crystal & symmetry & case & measured & theory & result \\
\hline
K4Ge2Os2O11 & R-3m, no. 166 & - & - & r2SCAN & density 5.53 g/cm³; energy above competing phases 108 meV/atom; cohesive energy 4.67 eV/atom \\
zirconium dioxide & P2_1/m, no. 11 & - & ZrO2 (phase not stated): electronic permittivity 4.8 (refractive index squared) & r2SCAN & electronic permittivity by r2SCAN 4.75 \\
PdBF5 & Imm2 & - & - & r2SCAN & largest atomic moment 1.20 μB; magnetisation 0.00 T; lead of parallel spins over the best other order -134 meV per magnetic atom \\
chalcopyrite AgGaSe2 & I-42d & - & a = 5.985, c = 10.9 Å (chalcopyrite, 298 K), density 5.7 g/cm³ (chalcopyrite, 298 K) & PBEsol & lattice constant a 5.917 Å; lattice constant c 11.11 Å; density 5.733 g/cm³; mean distance to the nearest neighbour 2.470 Å \\
In3Ga4AlSe8 & P3m1, no. 156 & uniaxially strained by +1% along [1-100] & - & PBE+D3(BJ) & hole mass (harmonic mean over directions) 0.188 m_e; energy relative to the unstrained cell 0.514 meV/atom; uniaxial stress, positive in tension 0.703 GPa \\
GaBNP & P3m1, no. 156 & - & - & PBE & hole mass (harmonic mean over directions) 0.385 m_e \\
NaCu2GeTe4 & I-42m, no. 121 & - & - & r2SCAN & volume 29.3 Å³ per atom \\
RhTaO4 & I4_1md, no. 109 & - & - & r2SCAN & density 8.58 g/cm³; cohesive energy 6.28 eV/atom \\
NbReO6 & P1, no. 1 & - & - & r2SCAN+rVV10 & magnetic moment 0.00 μB per atom \\
AgAl & P2/m, no. 10 & - & - & PBEsol & density of states within about 0.2 eV of the Fermi level 0.330 states/eV per atom \\
rock-salt AgCl & Fm-3m & at 6 GPa & AgCl (Fm-3m) at ambient pressure: C44 6.22 GPa (single crystal); AgCl (NaCl type, Fm-3m) at ambient pressure: C11 60.1 GPa (single crystal, 298 K); AgCl (rock-salt, Fm-3m) at ambient pressure: C12 36.4 GPa (single crystal, 300 K) & PET-OMAD-S (machine-learned potential) & elastic constant C11 127.7 GPa; elastic constant C12 58.10 GPa; elastic constant C44 -0.21 GPa \\
RbF3 & R-3m & - & - & PBE0 & magnetic moment 0.00 μB per atom \\